Simulation summary

chalcopyrite BeSnP2, Sn(P), at the chemical potential limit most favorable to the defect | r²SCAN with HSE06 band edges | formation energy with Fermi level in mid gap 1.73 eV
Zn2Ge2As3P (space group C2), O(P), at the chemical potential limit most favorable to the defect | r²SCAN with HSE06 band edges | formation energy with Fermi level in mid gap 1.89 eV
Sr4Zr3TiO12 (space group P-1), Zr(Ti), at the chemical potential limit most favorable to the defect | r²SCAN with HSE06 band edges (remark: further charges may be stable; Its formation energy is below zero at every Fermi level, so either the crystal takes up this defect in bulk, or a competing phase that would limit it isn't listed) | formation energy with Fermi level in mid gap -0.26 eV
MgZn4S5 (space group P3m1), Mg on Zn's site, site 1b at 1/3 2/3 0.1, in the growth that favours it most | r²SCAN with HSE06 band edges | formation energy with Fermi level in mid gap 0.01 eV
MgZn2N2 (space group P-3m1), Li(Mg), μi fixed by the host's decomposition phases | r²SCAN with HSE06 band edges | formation energy with Fermi level in mid gap 0.48 eV
2H-MoS2 (space group P63/mmc), interstitial Al, in the growth that favours it most | r²SCAN+rVV10 with HSE06 band edges (remark: further charges may be stable) | formation energy with Fermi level in mid gap 2.57 eV
GaAlN2 (space group I-42d), O on N's site, in the growth that favours it most | r²SCAN with HSE06 band edges (remark: further charges may be stable) | formation energy with Fermi level in mid gap 0.27 eV
ErCuS2 (space group Pnma), Mg(Cu), at the chemical potential limit most favorable to the defect | r²SCAN with HSE06 band edges | formation energy with Fermi level in mid gap 1.13 eV
Ba4In2Te2Se5 (space group P4/mbm), Ni on In's site, in the growth that favours it most | r²SCAN+rVV10 with HSE06 band edges | formation energy with Fermi level in mid gap 0.63 eV
Sc11Nb3O24 (space group P1), interstitial H, in the growth that favours it most | r²SCAN with HSE06 band edges | formation energy with Fermi level in mid gap 0.32 eV
PbC12N4H10Br2 (space group P-1), Br vacancy, in equilibrium with the phases into which the crystal would decompose | r²SCAN+rVV10 with HSE06 band edges (remark: further charges may be stable) | formation energy with Fermi level in mid gap -0.04 eV
orthorhombic palladium disulfide (space group Pbca), P(S), at the chemical potential limit most favorable to the defect | r²SCAN+rVV10 with HSE06 band edges | formation energy with Fermi level in mid gap 0.96 eV
LaAlO3 (space group Cmcm), Mg on La's site, site 8e at 0.33 0 0, in the growth that favours it most | r²SCAN with HSE06 band edges | formation energy with Fermi level in mid gap 1.77 eV
Sc2S3 (space group Fddd), F on S's site, site 16e at 0.37 0.12 0.12, in the growth that favours it most | r²SCAN with HSE06 band edges (remark: further charges may be stable) | formation energy with Fermi level in mid gap 0.20 eV
CaAgScS3 (space group P21/m), V(Ag), at the chemical potential limit most favorable to the defect | r²SCAN with HSE06 band edges (remark: further charges may be stable) | formation energy with Fermi level in mid gap -0.60 eV
ordered In0.5Al0.5Sb (space group I-42d), C(Sb), at the chemical potential limit most favorable to the defect | r²SCAN+rVV10 with HSE06 band edges | formation energy with Fermi level in mid gap 2.13 eV